First-principles data

[r²SCAN+rVV10] RbAgNpBr6 [P-31c]: Np-site μ_spin magnitude (incl. SOC) = 2.83 Bohr magnetons, net μ_spin (SOC) = 2.88 μB per formula unit
[DFT (r2SCAN)] EuSnF7 [P21]: Eu-site μ_spin magnitude (incl. SOC) = 5.83 Bohr magnetons, net μ_spin (SOC) = 5.97 μB per formula unit
[DFT (r2SCAN)] Sc₃FeAl₃Sn₂ intermetallic [P6̄2m, hexagonal]: Fe-site μ_spin magnitude (incl. SOC) = 1.52 Bohr magnetons
[DFT (r2SCAN)] La6PtO12 [R-3]: Pt-site μ_spin magnitude (incl. SOC) = 0.48 Bohr magnetons, net μ_spin (SOC) = 1.60 μB per formula unit
[r²SCAN+U] Li₂PbVCl₆ (lithium lead vanadium chloride) [R3, rhombohedral]: V-site μ_spin magnitude (incl. SOC) = 2.50 Bohr magnetons
[DFT (r2SCAN)] VAgAu₆ intermetallic [P4/mmm, tetragonal]: V-site μ_spin magnitude (incl. SOC) = 2.61 Bohr magnetons
[DFT (r2SCAN)] TlCoTiS₃ (thallium cobalt titanium sulfide) [P2₁/m, monoclinic]: Co-site μ_spin magnitude (incl. SOC) = 1.74 Bohr magnetons, Ti-site μ_spin magnitude (incl. SOC) = 0.15 Bohr magnetons
[r²SCAN+U] Ac₂FePuO₈ (actinium iron plutonium oxide) [P1̄, triclinic]: Fe-site μ_spin magnitude (incl. SOC) = 2.56 Bohr magnetons, Pu-site μ_spin magnitude (incl. SOC) = 0.94 Bohr magnetons, net μ_spin (SOC) = 3.93 μB per formula unit
[r²SCAN+U] CsLiPuO3 [P21/m]: Pu-site μ_spin magnitude (incl. SOC) = 3.34 Bohr magnetons, net μ_spin (SOC) = 3.86 μB per formula unit
[DFT (r2SCAN)] WCrIr2 [I4/mmm]: W-site μ_spin magnitude (incl. SOC) = 0.28 Bohr magnetons, Cr-site μ_spin magnitude (incl. SOC) = 2.20 Bohr magnetons
[DFT (r2SCAN)] BaNiAu₁₁ intermetallic [C2/m, monoclinic]: Ni-site μ_spin magnitude (incl. SOC) = 0.56 Bohr magnetons
[r²SCAN+U] K₃NaPu₂O₆ (potassium sodium plutonium oxide) [C2/c, monoclinic]: Pu-site μ_spin magnitude (incl. SOC) = 3.45 Bohr magnetons, net μ_spin (SOC) = 7.71 μB per formula unit